Simulation summary

crystal; symmetry; functional; remark; result
CdCeCu2; P63/mmc; MS1; another spin order may be lower; magnetic moment 1.13 μB per formula unit
LaRh₂Tl; P6₃/mmc; DFT-PBE; -; net magnetic moment per formula unit 0.00 μB
FeIr4; I4/mmm; DFT-r2SCAN; -; magnetic moment 0.00 μB/formula unit
aluminium thiophosphate; P222; r2SCAN+rVV10; -; magnetic moment per formula unit 0.00 μB
Pd₃Te₄; P-3m1; r2SCAN+rVV10; -; magnetic moment per formula unit 0.00 μB
CsNiInF₆; Imma; r2SCAN+U; -; total magnetic moment 0.00 μB/formula unit
ZnSc2Se4; Fd-3m; r2SCAN+rVV10; -; total magnetic moment per formula unit 0.00 μB
Ti₂CrC₂N; P-3m1; DFT-r2SCAN; -; magnetic moment 0.00 μB per formula unit
nickel rhodite; I4₁md; r2SCAN+U; -; magnetic moment per formula unit 0.00 μB
V₅NiGe₂; I4/mcm; DFT-PBEsol; -; net moment 0.00 μB/formula unit
BaY₃InSi₂; Pnma; DFT-r2SCAN; the magnetic order is undecided; net magnetic moment 0.93 μB per formula unit
BaAl₄S₇; Cm; r2SCANh; -; net magnetic moment 0.00 μB per formula unit
YbMnO₂; R-3m; r2SCAN+rVV10; "not the ground state; 4f moments left out"; net moment 5.0 μB per formula unit
CeCo₂Al₈; Pbam; DFT-r2SCAN; -; net magnetic moment 0.00 μB/formula unit
K3AgCu2Cl8; P-3m1; r2SCAN+rVV10; -; net magnetic moment 0.00 μB/formula unit
calcium scandium germanate; Ia-3d; DFT-r2SCAN; -; magnetic moment per formula unit 0.00 μB
FeNi₂Co₂Pt₄; Cm; DFT-PBEsol; another spin order may be lower; total spin moment per formula unit 9.24 μB
Ag2CdGeTe3Se; Cm; HSE06+D3; -; total spin moment 0.00 μB/formula unit
PbInTe2; R-3m; r2SCAN+rVV10; -; magnetic moment 0.00 μB/formula unit
K₃MoO₅; I4/m; r2SCAN+rVV10; -; magnetic moment per formula unit 0.00 μB
LaY₂Pt; Pnma; DFT-r2SCAN; -; net moment 0.8 μB/formula unit
zinc hexathiohypodiphosphate; C2/m; rev-vdW-DF2; -; net magnetic moment 0.00 μB/formula unit
LiTlHPO3; P31c; r2SCAN+rVV10; -; total magnetic moment 0.00 μB/formula unit
FeCo₂Pt₅Ni₂; P2/m; DFT (LDA); another spin order may be lower; magnetic moment 9.57 μB/formula unit
ScB₃O₆; P6₃/mmc; r2SCAN+U; -; magnetic moment per formula unit 0.00 μB
Pa₂InSb; I4/mmm; DFT-r2SCAN; -; total spin moment 2.8 μB per formula unit
Mg₂TaAlB₈; P6/mmm; DFT-r2SCAN; -; magnetic moment per formula unit 0.00 μB
Na2Si5O11; Cmc21; DFT-r2SCAN; -; total magnetic moment per formula unit 0.00 μB
RhBe₂Al; Fm-3m; DFT-r2SCAN; -; net magnetic moment per formula unit 0.00 μB
UMoTcSb; F-43m; DFT-PBE; -; magnetic moment 0.00 μB per formula unit
cyclooctasulfur oxide; Cmc2₁; r2SCAN+D4; -; magnetic moment per formula unit 0.00 μB
Fe₃V₅O₁₂; R3; r2SCAN+U; -; total magnetic moment 5.0 μB/formula unit